Calculated properties

* tetragonal MgZn2SSe2 (space group I-4m2): PET-OMat-S (machine-learned potential) lowest optical phonon frequency at Γ (imaginary shown as negative) 64.76 1/cm, average lattice thermal conductivity at 300 K 11.65 W m-1 K-1, basal-plane (⊥ c) lattice thermal conductivity at T = 300 K 13.20 W m-1 K-1, direction-averaged lattice contribution to the thermal conductivity at 300 K with every element isotopically pure 12.14 W m-1 K-1